Calculated properties

gray elemental selenium, biaxially strained by -1% in the (10-10) plane | PBEsol+D3(BJ) | energy difference ΔE with respect to the unstrained lattice 1.551 meV/atom | average in-plane stress (tensile positive) -0.951 GPa
PbFCl-type neodymium oxide chloride, S_Cl | r2SCAN with HSE06 band edges (remark: further charges may be stable) | zero-phonon line for electron capture in charge state 0 4.13 eV | Franck–Condon shift for electron capture at charge 0 0.97 eV | mean phonon energy of the q → q − 1 electron-capture transition with q = 0 36 meV | lower limit of the Huang-Rhys parameter for electron capture at q = 0 26.8 | luminescence band maximum for radiative capture of an electron by the defect with charge 0 3.16 eV
Ba2LaInS5 (Cmc21) | r2SCAN+rVV10 and r2SCAN (remark: signs depend on the cell's orientation) | e15 component of the piezoelectric stress tensor 0.05 C/m² | e24 component of the piezoelectric stress tensor 0.35 C/m² | e31 component of the piezoelectric stress tensor -0.03 C/m² | e32 component of the piezoelectric stress tensor 0.25 C/m² | e33 component of the piezoelectric stress tensor -0.08 C/m²
amorphous Ge34S36Te30 | r2SCAN+rVV10 (remark: a learned potential made the glass) | electronic contribution to the dielectric constant 8.84 | ε_static 14.4
tetragonal CrAlBiO6 (#102) | r2SCAN shifted to the HSE06 gap | calculated absorption edge offset above E_g 0.18 eV | energy at which direct absorption first reaches 10 per micrometre 2.34 eV | coefficient of direct absorption for 589 nm light 0.00 per μm | theoretical maximum power conversion efficiency of a 0.5 μm thick solar cell from direct absorption 12.6 %
LiFePO4 (Cmcm) | r2SCAN+U and HSE06 | high-frequency dielectric constant ε_∞ 2.97 | ionic contribution to the dielectric constant 5.91 | refraction index 1.72 | birefringence magnitude 0.026 | sub-bandgap reflectance 0.071 | electronic part of the polarisability (α_el) 6.72 Å³ per formula unit; vs measured: LiFePO4 (triphylite, Pnma): refractive index 1.702 (at 589 nm, greatest principal value), size of the birefringence 0.007 (at 589 nm)
monoclinic C3H6S4 (#14) | DFT (r2SCAN) | r2SCAN gap without SOC 2.99 eV
Pt4CuAl3 (P2/m), on the lattice of Ag4CuAl3 | SG4 | D(E) averaged from about 0.2 eV below to about 0.2 eV above E_F 0.322 states/eV per atom
orthorhombic MnPSe (#31) | hybrid DFT (HSE06) | calculated band gap 0.74 eV
monoclinic Tl4GeS4 (#9) | DFT (r2SCAN) | B_0 17 GPa
tetragonal InIr2Mg2Sc5 (#127) | DFT (r2SCAN) | width of the hyperbolic region 0.00 eV | avg. Im ε_inter for λ from 800 to 2500 nm 36
Ga8Te3Se5 (Cm) | PET-OMAD-S+D3(BJ) (machine-learned potential) | ΔE_f -0.40 eV/atom
tetragonal PdFeSc4 (#123) | DFT (r2SCAN) | calculated band gap 0.00 eV
RbBiSeTe (R3m) | PET-MAD-S 1.6 (machine-learned potential) | wavenumber of the lowest-lying optical phonon at the Brillouin zone centre (negative if imaginary) 47.74 cm-1 | lattice thermal conductivity at 300 K, averaged over x, y and z 1.069 W/(m K) | in-plane (⊥ c) lattice thermal conductivity at 300 K 1.155 W/(m K) | c-axis component of the lattice thermal conductivity tensor at 300 K 0.897 W/(m K) | κ_l,avg (300 K, no isotope scattering) 1.071 W/(m K)
BaMg3Au2 (P6/mmm) | DFT (r2SCAN) | average Bader volume per Ba atom 28.2 Å3 | average Bader volume per Mg atom 10.7 Å3 | average Bader volume per Au atom 43.1 Å3
tetragonal InZnY2 (#123), ε_[001] = +2.4%, uniaxial | vdW-DF-cx | wavenumber of the lowest-lying optical phonon at the Brillouin zone centre (negative if imaginary) 99.59 cm-1